When cubic Mn-Au-Ga compound MnAu2Ga (Fm-3m) is calculated with SCAN+rVV10 (remark: another spin order may be lower), the total magnetization per formula unit is 4.15 μB.